| formula | symmetry | case | theory | result |
|---|---|---|---|---|
| Ba8Sn3GeP8 | P1 | -1.6% biaxial strain in the (001) plane | hybrid DFT (HSE06) | theoretical direct gap E_g,dir 0.858 eV |
| Ba3SnSb2O9 | P-3m1 | - | DFT (r2SCAN) | reflectivity (450 nm) 4 %; reflectivity (550 nm) 5 %; reflectivity (633 nm) 12 %; reflectivity (650 nm) 12 % |
| Ti-Fe-Ni compound TiFe2Ni9 | P4/mmm | - | DFT (r2SCAN) | principal EFG component V_zz at the Ti site 0.07 ×10²¹ V/m²; asymmetry parameter of the electric field gradient at Ti 0.00; size of the Ti NMR quadrupolar coupling C_Q 0.392 MHz; highest NQR transition frequency for Ti 0.084 MHz; principal EFG component V_zz at the Fe site -0.05 ×10²¹ V/m²; asymmetry parameter of the electric field gradient at Fe 0.00 |
| Na4Ba3As4 | Immm | - | r²SCAN+rVV10 | E_hull 0.0 meV atom⁻¹; cohesive energy (E_coh) 3.12 eV atom⁻¹; D_calc 4.41 g/cm3 |